Task: estimate the r²SCAN+U result for CrBaF$_{5}$ (P2$_{1}$2$_{1}$2$_{1}$).
Answer: calculated minimum direct energy gap 4.06 eV

Task: estimate the HSE06 result for AuCa$_{6}$N$_{3}$Br$_{2}$ (P$\bar{3}$m1).
Answer: calculated minimum direct energy gap 1.60 eV, calculated SOC-corrected band gap 1.49 eV and calculated minimum direct band gap with spin-orbit coupling 1.49 eV

Task: estimate the HSE06 result for Sn$_{3}$BaS$_{4}$ (P2$_{1}$/c).
Answer: calculated minimum direct energy gap 1.46 eV

Q: What does HSE06 give for C$_{24}$H$_{28}$LiN$_{8}$S$_{4}$Sm (I$\bar{4}$) (remark: 4f levels left out)?
A: The calculated minimum direct energy gap is 3.34 eV.

Q: What does r²SCAN0 give for ZnSm$_{2}$BaO$_{5}$ (Pnma) (remark: 4f levels left out)?
A: The calculated minimum direct energy gap is 5.65 eV.

Q: What does HSE06 give for K$_{2}$TeO$_{3}$ (P$\bar{3}$)?
A: The calculated minimum direct energy gap is 5.04 eV, the calculated SOC-corrected band gap is 4.83 eV, the calculated density is 3.40 g/cm³ and the formation energy ΔE$_{cp}$ relative to the most competing phases is -107 meV/atom.

Task: estimate the HSE06 result for CdKB$_{3}$O$_{6}$ (C2/c).
Answer: calculated minimum direct energy gap 5.63 eV and calculated SOC-corrected band gap 5.57 eV

Q: What does HSE06 give for Cr$_{2}$LiSbO$_{6}$ (R3)?
A: The calculated minimum direct energy gap is 4.14 eV and the calculated SOC-corrected band gap is 4.13 eV.

Q: What does HSE06 give for TiSc$_{2}$MgS$_{6}$ (R$\bar{3}$)?
A: The calculated minimum direct energy gap is 2.14 eV.

Task: estimate the HSE06 result for (H3O)Fe(H5O2)F5·2H2O (Pc).
Answer: calculated minimum direct energy gap 5.21 eV